DFT results

| Compound | Method | Remark | Result |
|---|---|---|---|
| I-42d AgInTe2(110) on P4mm BaTiO3(210), fit 2 | r2SCAN+rVV10 with HSE06 band edges | - | VBO (AgInTe2 − BaTiO3) 2.39 eV; CBO (AgInTe2 − BaTiO3) -0.0962 eV |
| ZnGeO3(0001) on top of MgAl2Se4(0001) | r2SCAN+rVV10 with HSE06 band edges | - | VBO (ZnGeO3 − MgAl2Se4) -2.13 eV; CBO (ZnGeO3 − MgAl2Se4) 0.371 eV |
| SrTiO3(110) on top of TiS3(10-1) | r2SCAN+rVV10 with HSE06 band edges | - | VBO (SrTiO3 − TiS3) -1.77 eV; CBO (SrTiO3 − TiS3) 0.480 eV |
| R-3m Bi2Te2Se(0001) on Pnma MoO3(100) | r2SCAN+rVV10 with HSE06 band edges | - | VBO (Bi2Te2Se − MoO3) 3.01 eV |
| Xe(100) on top of CsS(011) | r2SCAN+rVV10 with HSE06 band edges | - | VBO (Xe − CsS) -4.51 eV; CBO (Xe − CsS) -0.245 eV |
| ZnSnSb2(110) on top of InAs(110) | HSE06 | not checked against measurements | VBO (ZnSnSb2 − InAs) 0.65 eV; CBO (ZnSnSb2 − InAs) 0.72 eV |
| ZnTe(110) on top of cubic CdS(110) | r2SCAN+rVV10 | - | VBO (ZnTe − CdS) 1.23 eV |
| Th3Sb4(110) on top of SrAl4O7(001) | r2SCAN+rVV10 with HSE06 band edges | - | VBO (Th3Sb4 − SrAl4O7) 4.55 eV; CBO (Th3Sb4 − SrAl4O7) -0.910 eV |